Simulation summary

formula & space group & case & functional & remark & surface energy γ [J m-2] \\
\hline
SnInAgSe$_{4}$(1 1 0) slab & I$\bar{4}$ & - & r2SCAN+rVV10 & - & 0.6 \\
RuSi$_{3}$B$_{4}$C$_{3}$(11$\bar{2}$1) slab & P3m1 & - & r2SCAN meta-GGA & - & 2.5 \\
Pd6Te & R-3m & (01-12) surface & r2SCAN+rVV10 & - & 1.5 \\
skutterudite Rh$_{2}$Ge$_{3}$Se$_{3}$(11$\bar{2}$0) slab & - & terminated by a half layer of Rh$_{4}$Ge$_{2}$Se$_{2}$, with Ge$_{2}$Se$_{2}$ beneath & r2SCAN meta-GGA & - & 1.2 \\
BaAu2 & P6/mmm & (20-21) surface & r2SCAN meta-GGA & - & 0.7 \\
CuLuAs$_{2}$(1 0 0) slab & P4/nmm & CuLuAs2-terminated, with CuLuAs2 beneath & r2SCAN meta-GGA & - & 1.2 \\
TmSeO$_{3}$Cl(0 0 1) slab & Pnma & Cl-terminated, with O beneath & r2SCAN meta-GGA & - & 0.8 \\
Ta$_{16}$Zn$_{7}$AgO$_{48}$(1 0 0) slab & Cm & - & r2SCAN meta-GGA & may be polar & 1.1 \\
Au2TiAl & Fm-3m & (311) surface & DFT (PBEsol) & - & 1.5 \\
KNbTe2 & P21/m & (10-2) surface & r2SCAN+rVV10 & - & 0.5 \\
Mo$_{8}$W$_{3}$Nb(0 1 0) slab & Cmmm & 4.7 Å thin film & vdW-DF & doubtful: it includes the strain energy of another functional's geometry & 3.5 \\
chalcopyrite MgGeP$_{2}$(1 1 0) slab & - & - & r2SCAN meta-GGA & - & 0.8 \\
Cu$_{2}$MgCa$_{2}$(2 0 $\bar{1}$) slab & C2/c & - & r2SCAN meta-GGA & - & 0.8 \\
3R-MoS$_{2}$(0001) slab & R3m & - & r2SCAN+D4 & - & 0.2 \\
Hf$_{2}$YN$_{3}$(10$\bar{1}$3) slab & P$\bar{3}$m1 & - & r2SCAN meta-GGA & - & 1.8 \\
Cu$_{2}$B$_{2}$Se$_{3}$S(1 1 $\bar{1}$) slab & C2 & - & r2SCAN meta-GGA & - & 0.3 \\
CuMg2IrO6 & P21/c & (10-2) surface & r2SCAN meta-GGA & - & 1.3 \\
Sc6IrO12 & R-3 & (21-31) surface & r2SCAN meta-GGA & - & 1.2 \\
K$_{3}$SbS$_{3}$(2 0 1) slab & P2$_{1}$3 & - & r2SCAN+rVV10 & - & 0.4 \\
AlCdCuS$_{3}$(0 1 0) slab & Cm & 5.7 Å thin film & r2SCAN+D3(BJ)-ATM & doubtful: it includes the strain energy of another functional's geometry & 0.7 \\
SnZrS$_{4}$(1 1 0) slab & Imma & 5.1 Å thin film & r2SCAN meta-GGA & - & 0.4 \\
Cd$_{2}$OSe(1 0 3) slab & I$\bar{4}$2d & - & r2SCAN meta-GGA & - & 0.6 \\
Zr4SiC2 & Cmcm & (023) surface & r2SCAN meta-GGA & - & 2.0 \\
In$_{4}$RhNiTm$_{3}$(11$\bar{2}$0) slab & P$\bar{6}$ & spin-restricted & r2SCAN+rVV10 & - & 1.6 \\